Simulation summary

[DFT-HSE06] HgAg2GeS2Te2 in #5: unit cell volume (16 atoms) = 436.8 Å³
[r²SCANh] Nb4Zr4CuLi11Te8O48 in #1: cell volume V (76 atoms) = 833.7 Å³
[MACE-MPA-0 (machine-learned potential)] SnSrLi2Te4 in #121: cell volume V (16 atoms) = 523.0 Å³
[DFT-r2SCAN] CaPd5Si in P4/mmm: cell volume (Z = 1) = 114.0 Å³
[DFT-PBEsol] Zn3BeTe4 in #215: cell volume = 210.8 Å³, number of atoms in the cell = 8
[DFT-r2SCAN] ScTl3F6 in #2: unit-cell volume (Z = 2) = 363.4 Å³
[DFT-r2SCAN] LaCdIn in P63/mmc: cell volume V (Z = 4) = 335.9 Å³
[r²SCAN+rVV10] Cu17Na2 in #129: conventional cell volume (Z = 2) = 529.3 Å³
[DFT-r2SCAN] Mg4CoNi3Si4 in Pm: unit cell volume (12 atoms) = 159.1 Å³
[MACE-MPA-0 (machine-learned potential)] CaCd2Sb2 in C2/m: unit cell volume = 296.8 Å³, number of formula units Z = 2
[PET-OMAD-S (machine-learned potential)] Cs2TeBr3Cl3 in #42: volume of the unit cell = 1219 Å³, number of atoms in the cell = 36
[r²SCAN+rVV10] Hf2CSb in #194: unit cell volume = 137.4 Å³, number of atoms in the cell = 8
[LAK] MgO2 in Pa-3: cell volume V (12 atoms) = 113.4 Å³, volume per atom = 9.452 Å³
[PET-OMat-S+D3(BJ) (machine-learned potential)] IrRbSe2 in #166: volume of the conventional unit cell (hexagonal axes) = 283.7 Å³, number of atoms in the cell = 12
[DFT-r2SCAN] Sn2Mo3Hf3 in #155: conventional cell volume (hexagonal axes) = 450.2 Å³, number of formula units Z = 3, volume per atom = 18.76 Å³
[r²SCAN+D3(BJ)] NaCl-type InTe: unit-cell volume (Z = 4) = 235.5 Å³
[RPBE] PbCdTe2 in #156: cell volume V = 176.0 Å³, number of formula units Z = 1, volume per atom = 44.00 Å³
[DFT-PBEsol] InPd2Ge in #31: volume of the conventional unit cell (Z = 2) = 137.4 Å³, volume per atom = 17.17 Å³
[DFT-r2SCAN] ZrSc2Ge5Se in #59: cell volume = 337.3 Å³, number of atoms in the cell = 18
[DFT-r2SCAN] SnZrCa2P4 in #10: unit cell volume = 176.4 Å³, number of formula units Z = 1
[DFT (LDA)] zinc blende BP in #216: unit cell volume (8 atoms) = 90.54 Å³
[DFT-r2SCAN] La3Ni3Sn in P63/m: unit cell volume = 343.4 Å³, number of formula units Z = 2, volume per atom = 24.53 Å³
[PBE+D3] Zn3MgO4 in #8: volume of the unit cell = 196.4 Å³, number of formula units Z = 2
[DFT-PBE] TiSi3O8 in #5: unit cell volume (Z = 2) = 421.6 Å³
[DFT-PBEsol] BaMgPdCd in R3m: cell volume V (hexagonal axes) = 327.7 Å³, number of atoms in the cell = 12
[r²SCAN+D4] InAl3Sb4 in Pmm2: volume of the unit cell = 243.5 Å³, number of formula units Z = 1, volume per atom = 30.44 Å³
[r²SCAN0] SrCa3Ge2O8 in Pm: unit cell volume = 168.0 Å³, number of atoms in the cell = 14
[DFT-PBEsol] Cd3ZnS3Te in R3m: cell volume (hexagonal axes) = 608.2 Å³, number of atoms in the cell = 24, volume per atom = 25.34 Å³
[optB88-vdW] AlP2N3 in #42: volume of the conventional unit cell (Z = 4) = 278.9 Å³
[DFT-PBE] AgLaO2 in #187: cell volume = 73.57 Å³, number of atoms in the cell = 4
[DFT-r2SCAN] ordered Mg0.6Zn0.2Cd0.2 in #8: cell volume V = 207.8 Å³, number of atoms in the cell = 10
[DFT-PBE] CdSrF4 in #123: volume of the conventional unit cell (Z = 1) = 91.57 Å³, volume per atom = 15.26 Å³